Simulation summary

amorphous InGaZnO4, P on O's site, mean over sites / r²SCAN (remark: the same calculation in HSE06 failed its lab check; a learned potential made the glass) / transition level above valence band (+1/0): 2.26 eV / transition level above valence band (0/-1): 1.12 eV / transition level above valence band (+1/-1): 1.69 eV